First-principles data

According to r2SCAN+rVV10 shifted to the HSE06 gap, CsNa2Cl3 [Immm] has an absorption threshold for vertical transitions at α = 1 μm⁻¹ of 6.29 eV, a calculated offset of the absorption onset above the band gap of 0.13 eV, an absorption threshold for vertical transitions at α = 10 μm⁻¹ of 7.03 eV, a direct contribution to the absorption coefficient at 589 nm of 0.00 per μm and an ideal solar conversion efficiency of a 0.5 micron thick PV cell without phonon-assisted absorption of 0.0 %.

According to r2SCAN+rVV10, a (001) slab of NaTaN2 [Pna2_1] (remark: may be polar) has a surface energy γ of 1.87 J m-2.

According to HSE06 hybrid DFT, Sr2RhNi3Sb4 [P-4m2] has a mean density of states in a window of roughly ±0.4 eV centred on EF of 0.448 states/eV per atom.

According to r2SCAN meta-GGA, Cr2As [P4/nmm] (remark: metallic, and in good metals electrons carry most of the heat) has a ratio of bulk modulus to shear modulus of 1.77, a longitudinal sound velocity of 4.79 km/s, a vt of 2.72 km/s, an average speed of sound of 3.02 km/s, a TD of 360 K and a theoretical minimum κL of 0.91 W/mK.

At the r2SCAN meta-GGA level, Pt5Se4 [P21/c] (at 300 K) shows a median free path ℓ of the phonons that carry heat of 64 nm, a median speed of heat-carrying phonons of 1.8 km/s and a median heat-carrier lifetime of 34 ps.

According to r2SCAN+rVV10, Ba2CaTe3 [P-3m1] has a ratio of bulk modulus to shear modulus of 1.72, a longitudinal sound velocity of 3.55 km/s, a vt of 2.03 km/s, an average speed of sound of 2.26 km/s, a TD of 198 K and a theoretical minimum κL of 0.37 W/mK.

At the r2SCAN meta-GGA level, LaNi3In6 [Pmmn] shows a wavelength at the reflectance minimum of 480 nm and a R_min at the reflectivity dip of 51 %.

At the r2SCAN+rVV10 level, a lithium(110)/NdMg2(110) junction shows an interfacial work of separation of 1.36 J m-2, a d_min (film–substrate) of 3.03 Å and a contact potential difference of -0.0553 eV.

According to r2SCAN+rVV10, Ba6SbSe4 [Cmcm] has a number of electrons per f.u. not assigned to any atom of 0.17.

According to r2SCAN meta-GGA, Hf3Se4 [C2/m] has a product of resistivity and electron mean free path along the least favourable axis of 71.7 ×10⁻¹⁶ Ω m².

According to r2SCAN meta-GGA, Rb2SiF6 [Fm-3m] has a static dielectric constant ε0 of 4.7.

At the rVV10 level, SnTi2S2Se4 [C2] shows a volume of 23.4 Å³ per atom.

At the r2SCAN meta-GGA level, the (010) surface of CsNS2O4F2 [P21/c] (ending in O over O and SO2, from the bulk band edges) shows a surface IP of 8.09 eV.

According to r2SCAN meta-GGA, Ru2ZnGe [Fm-3m] has a number of electrons in occupied 4d states per Ru atom of 7.7, a centroid of the occupied Ru 4d PDOS (EF = 0) of -2.18 eV, a number of electrons in occupied 3d states per Zn atom of 9.9, a centroid of the occupied Zn 3d PDOS (EF = 0) of -7.29 eV, a number of electrons in occupied 4s states per Ge atom of 1.3 and a centroid of the occupied Ge 4s PDOS (EF = 0) of -9.72 eV.

At the r2SCAN+U level, Ca3MgMnO6 [R-3c] shows a calculated Eg^dir of 3.37 eV.

At the r2SCAN+rVV10 level, Sr6IrBi2 [P-62m] shows an asymmetry parameter η of the Bi EFG tensor of 0.00.

According to NEVPT2, AgZnInTe3 [Cm] has a Co²⁺ ⁴A_2 → ⁴T_1(F) transition energy of 0.698 eV and an E(⁴T_1(P)) of Co²⁺ of 2.26 eV.

According to PET-MAD-S 1.6 (machine-learned potential), Al6P5As [C222] (remark: without LO-TO splitting) has a highest Γ-point phonon frequency of 450 cm^-1.

According to DFT-LDA, Mg5In2Ga [I4/mcm] has a crystallographic density Dx of 4.17 g/cm³, a formation energy with respect to competing phases of 38 meV per atom and an electronic DOS g(EF) of 0.43 per eV per atom.

At the r2SCAN meta-GGA level, Ag2CdSiSTe3 [Cm] (remark: doubtful) shows an average distance from the Cd site to its 3 nearest neighbors of 2.790 Å.

According to r2SCAN+U, BiIn2CrO6 [R3] has an elastic modulus c11 of 273 GPa, an elastic modulus c12 of 150 GPa, an elastic modulus c13 of 122 GPa, an elastic modulus c33 of 199 GPa, an elastic modulus c44 of 64.7 GPa and an elastic modulus c14 of 4.9 GPa.

At the r2SCAN meta-GGA level, luzonite-type In0.25Ga0.75As shows a fixed-lattice dE_CBM/dT at room temperature of -0.07 meV/K, a fixed-lattice zero-point renormalisation of the conduction band edge of -10 meV and a phonon-induced CBM shift at room temperature in a fixed cell of -27 meV.

At the r2SCAN+rVV10 level, Ti0.74Nb0.2Bi0.06O2.07 glass (remark: a learned potential made the glass; this method failed its lab check; its conductivities tend to be low) shows a vibrational thermal conductivity at 600 K in the Allen–Feldman model of 1.23 W/mK.

According to r2SCAN meta-GGA, SrSc2TiS6 [R-3] has a net spin moment of 0.00 μ_B/atom.